Simulation summary

compound  symmetry  system  theory  result
LaYMn2Si2C  Cm, No. 8  -  r²SCAN  bulk modulus K 91 GPa
LaAu2Al4Si  P4/nmm, No. 129  -  r²SCAN  electronic density of states at the Fermi level N(EF) 0.21 per eV per atom
LaCo2Ni3  Pmma  -  r²SCAN  single-crystal elastic constant C11 202 GPa; single-crystal elastic constant C12 86.5 GPa; single-crystal elastic constant C13 89.6 GPa; single-crystal elastic constant C22 269 GPa; single-crystal elastic constant C23 63.6 GPa; single-crystal elastic constant C33 166 GPa
scheelite-type YVO4  -  Ti on the vanadium site (Ti_V), on 1 of 4 sublattice sites  r²SCAN  net spin magnetic moment per cell 1 μ_B; maximum atom-resolved spin moment 0.189 μ_B